Simulation summary

r²SCAN with HSE06 band edges run on CdZnSi2P4 (I-4), lithium substituting for cadmium, in the growth that favours it most finished: formation energy for EF in the middle of the band gap = 0.32 eV
r²SCAN+rVV10 with HSE06 band edges run on chalcopyrite cadmium tin arsenide, holmium substituting for cadmium, in the growth that favours it most finished: formation energy for EF in the middle of the band gap = 1.36 eV
r²SCAN with HSE06 band edges run on CuGa3As2Se2 (P-4m2), selenium vacancy, in the growth that favours it most finished: formation energy for EF in the middle of the band gap = 2.47 eV
r²SCAN with HSE06 band edges run on BaCuScS3 (Cmcm), copper antisite on the barium site, in the growth that favours it most finished: formation energy for EF in the middle of the band gap = 0.03 eV
r²SCAN with HSE06 band edges run on BaPd(PO4)2 (C2/m), O vacancy, site 4i at 0.32 0 0.88, in equilibrium with the phases into which the crystal would decompose (remark: further charges may be stable) finished: formation energy for EF in the middle of the band gap = 2.22 eV
r²SCAN with HSE06 band edges run on MgZnSeS (P3m1), vanadium substituting for magnesium, in the growth that favours it most finished: formation energy for EF in the middle of the band gap = 0.66 eV
r²SCAN with HSE06 band edges run on AgCuHgSiSe4 (I-4), magnesium substituting for copper, in the growth that favours it most (remark: further charges may be stable) finished: formation energy for EF in the middle of the band gap = 0.15 eV
r²SCAN with HSE06 band edges run on Ba2Ti4O9F2 (C2/m), nitrogen substituting for oxygen, site 4i at 0.35 0 0.44, in the growth that favours it most finished: formation energy for EF in the middle of the band gap = 2.15 eV
r²SCAN+rVV10 with HSE06 band edges run on Cd4TeSe3 (R3m), Te vacancy, in the growth that favours it most (remark: further charges may be stable) finished: formation energy for EF in the middle of the band gap = 0.74 eV
r²SCAN with HSE06 band edges run on Mg2HgZnS4 (I-42m), Mg on Zn's site, in the growth that favours it most (remark: further charges may be stable) finished: formation energy for EF in the middle of the band gap = 0.02 eV
r²SCAN with HSE06 band edges run on Zn2Sn2AsP3 (C2), O on P's site, site 2b at 0 0.78 0.5, in the growth that favours it most (remark: further charges may be stable) finished: formation energy for EF in the middle of the band gap = 2.05 eV
r²SCAN+rVV10 with HSE06 band edges run on AlPS4 (P-42c), Be on Al's site, in the growth that favours it most (remark: further charges may be stable) finished: formation energy for EF in the middle of the band gap = 0.29 eV
r²SCAN with HSE06 band edges run on FeSe2 (iron diselenide) (Pa-3), antimony substituting for selenium, in the growth that favours it most finished: formation energy for EF in the middle of the band gap = 2.21 eV
r²SCAN with HSE06 band edges run on tetragonal garnet calcium metagermanate, calcium antisite on the germanium site, site 4b at 0 0.25 0.62, in the growth that favours it most (remark: further charges may be stable) finished: formation energy for EF in the middle of the band gap = 2.14 eV
r²SCAN with HSE06 band edges run on AgZn2GaO4 (I-42m), zinc antisite on the silver site, in equilibrium with the phases into which the crystal would decompose (remark: further charges may be stable) finished: formation energy for EF in the middle of the band gap = -0.46 eV
r²SCAN with HSE06 band edges run on BaGa2Ge2O8 (P21/c), interstitial H, in the growth that favours it most finished: formation energy for EF in the middle of the band gap = 0.24 eV